DFT results

| Crystal | Symmetry | Case | Method | Energy release (−ΔE) on reactive uptake of H$_{2}$ [eV per molecule] | First-step H$_{2}$ uptake by mass [%] |
|---|---|---|---|---|---|
| YScNi | P-62m | species: H2 | DFT-r2SCAN | 2.40 | 1.05 |